{"formula": "BaSr3H4N4", "sg": "Imm2", "xc": "MS-PBEl", "V/N [Å3/atom]": 16}
{"formula": "wurtzite GaAs", "case": "As vacancy defect", "xc": "r2SCAN with HSE06 band edges", "remark": "further charges may be stable", "full width at half maximum of the emission band at 300 K for electron capture at charge -2 [eV]": 0.32}
{"formula": "Ge2ON2", "sg": "Cmc21", "xc": "HSE06", "computed electronic band gap [eV]": 4.4}
{"formula": "SmNi4P2", "sg": "Pnnm, no. 58", "xc": "LDA", "ρ [g/cm3]": 8.42, "density of states at the Fermi energy [per eV per atom]": 0.63}
{"formula": "Rb3Sr2TaO6", "sg": "C2/m, no. 12", "xc": "r2SCAN shifted to the HSE06 gap", "energy at which direct absorption first reaches 1 per micrometre [eV]": 5.06, "computed absorption threshold measured from the band-gap energy [eV]": 0.21, "energy at which direct absorption first reaches 10 per micrometre [eV]": 5.28, "α_direct at λ = 589 nm [per μm]": 0.00, "maximum theoretical PV efficiency for a 0.5-micrometer-thick absorber (direct absorption only) [%]": 0.0}
{"formula": "CoAl4As4Se", "sg": "R3m, no. 160", "xc": "PET-OMat-S (machine-learned potential)", "ΔEf [eV/atom]": -0.4}
{"formula": "SrIn2P2", "sg": "R-3m, no. 166", "xc": "optB88-vdW", "lowest zone-center optical phonon frequency (negative if imaginary) [cm-1]": 59.26}
{"formula": "hexagonal SrIn2P2(0001)/monoclinic HfZrO4(001) [ferroelectric hafnia (100)] stack", "xc": "r2SCAN+rVV10 with HSE06 band edges", "valence band offset (film relative to the substrate) [eV]": 3.89, "conduction band offset (film relative to the substrate) [eV]": -0.82}
{"formula": "alpha-quartz GeO2", "sg": "P3121, no. 152", "case": "electrons as charge carriers", "xc": "r2SCAN+SOC", "900 K Seebeck coefficient when doped to 1e+18 carriers per cubic centimeter [μV/K]": -525, "900 K Seebeck coefficient when doped to 1e+19 carriers per cubic centimeter [μV/K]": -328, "900 K Seebeck coefficient when doped to 1e+20 carriers per cubic centimeter [μV/K]": -148}
{"formula": "Al2PAs", "sg": "C2/m", "xc": "TPSSh", "computed electronic band gap [eV]": 1.0}
{"formula": "NbMo", "sg": "Imma, no. 74", "xc": "r2SCAN", "average Bader charge of Nb [e]": 0.49, "average Bader charge of Mo [e]": -0.49}
{"formula": "SrCaIr2Fe2Ge4", "sg": "C222, no. 21", "xc": "PET-OMat-S (machine-learned potential)", "remark": "without LO-TO splitting", "top zone-centre optical mode [cm-1]": 270}